r2SCAN with independent particles and G0W0's gap, at long wavelengths run on TiLa₂O₄S in Imm2 finished: long-wavelength birefringence in the independent-particle approximation = 0.039, n(0) (IPA) = 2.03